First-principles data

r²SCAN run on BaGe2YZn2 in P-3m1, No. 164 finished: partial DOS of Ba 5d states at EF per eV and Ba atom = 1.35, partial DOS of Y 4d states at EF per eV and Y atom = 1.25, partial DOS of Zn 3d states at EF per eV and Zn atom = 0.011, partial DOS of Ge 4s states at EF per eV and Ge atom = 0.008, partial DOS of Ge 4p states at EF per eV and Ge atom = 0.19
r²SCAN run on NO2Sc3 in Immm, No. 71 finished: partial DOS of Sc 3d states at EF per eV and Sc atom = 0.53, partial DOS of O 2p states at EF per eV and O atom = 0.052, partial DOS of N 2p states at EF per eV and N atom = 0.050
r²SCAN run on Ba2BiHfO6 in I4/m, No. 87 finished: partial DOS of Ba 5d states at EF per eV and Ba atom = 0.004, partial DOS of Bi 6s states at EF per eV and Bi atom = 0.63, partial DOS of Bi 6p states at EF per eV and Bi atom = 0.012, partial DOS of Hf 5d states at EF per eV and Hf atom = 0.12, partial DOS of O 2p states at EF per eV and O atom = 0.26
r²SCAN run on Ta8Ti in I4/mmm, No. 139 finished: partial DOS of Ti 3d states at EF per eV and Ti atom = 1.61, partial DOS of Ta 5d states at EF per eV and Ta atom = 1.14
r²SCAN run on Ag8CaIn4 in I4/mmm, No. 139 finished: partial DOS of Ca 3d states at EF per eV and Ca atom = 0.48, partial DOS of Ag 4d states at EF per eV and Ag atom = 0.045, partial DOS of In 5s states at EF per eV and In atom = 0.081, partial DOS of In 5p states at EF per eV and In atom = 0.44
r²SCAN run on FeY2 in C2/m, No. 12 finished: partial DOS of Y 4d states at EF per eV and Y atom = 0.67, partial DOS of Fe 3d states at EF per eV and Fe atom = 0.48
r2SCAN+rVV10 run on Ag2La5N2 in Ima2, No. 46 finished: partial DOS of La 5d states at EF per eV and La atom = 0.93, partial DOS of La 4f states at EF per eV and La atom = 0.069, partial DOS of Ag 4d states at EF per eV and Ag atom = 0.064, partial DOS of N 2p states at EF per eV and N atom = 0.071
r2SCAN+rVV10 run on Cs2HHgO in P2_1/m, No. 11 finished: partial DOS of Hg 5d states at EF per eV and Hg atom = 0.002, partial DOS of O 2p states at EF per eV and O atom = 0.057, partial DOS of H 1s states at EF per eV and H atom = 0.055
r2SCAN+rVV10 run on LiNa4Pa3Se8 in R-3m, No. 166 finished: partial DOS of Pa 6d states at EF per eV and Pa atom = 0.60, partial DOS of Pa 5f states at EF per eV and Pa atom = 1.41, partial DOS of Se 4p states at EF per eV and Se atom = 0.050
r²SCAN run on G-phase Mn6Ni16Si7 finished: partial DOS of Mn 3d states at EF per eV and Mn atom = 0.41, partial DOS of Ni 3d states at EF per eV and Ni atom = 0.55, partial DOS of Si 3p states at EF per eV and Si atom = 0.35
r²SCAN run on Ge3Sn in P-4m2, No. 115 finished: partial DOS of Sn 5s states at EF per eV and Sn atom = 0.00, partial DOS of Sn 5p states at EF per eV and Sn atom = 0.020, partial DOS of Ge 4s states at EF per eV and Ge atom = 0.005, partial DOS of Ge 4p states at EF per eV and Ge atom = 0.019
r²SCAN run on CaCu3Zn2 in P6/mmm, No. 191 finished: partial DOS of Ca 3d states at EF per eV and Ca atom = 0.36, partial DOS of Cu 3d states at EF per eV and Cu atom = 0.088, partial DOS of Zn 3d states at EF per eV and Zn atom = 0.009
r²SCAN run on Hf3PdN in Cmcm finished: partial DOS of Hf 5d states at EF per eV and Hf atom = 0.56, partial DOS of Pd 4d states at EF per eV and Pd atom = 0.19, partial DOS of N 2p states at EF per eV and N atom = 0.054
r²SCAN run on Pd3Pt2Sn2 in C2/m, No. 12 finished: partial DOS of Pd 4d states at EF per eV and Pd atom = 0.28, partial DOS of Pt 5d states at EF per eV and Pt atom = 0.28, partial DOS of Sn 5s states at EF per eV and Sn atom = 0.084, partial DOS of Sn 5p states at EF per eV and Sn atom = 0.30
r²SCAN run on Fe3Pd12Zn in P4/mmm finished: partial DOS of Fe 3d states at EF per eV and Fe atom = 0.36, partial DOS of Pd 4d states at EF per eV and Pd atom = 0.61, partial DOS of Zn 3d states at EF per eV and Zn atom = 0.011
r²SCAN run on AuCu3Sn4Sr2 in P-4m2, No. 115 finished: partial DOS of Sr 4d states at EF per eV and Sr atom = 0.35, partial DOS of Cu 3d states at EF per eV and Cu atom = 0.11, partial DOS of Au 5d states at EF per eV and Au atom = 0.12, partial DOS of Sn 5s states at EF per eV and Sn atom = 0.067, partial DOS of Sn 5p states at EF per eV and Sn atom = 0.48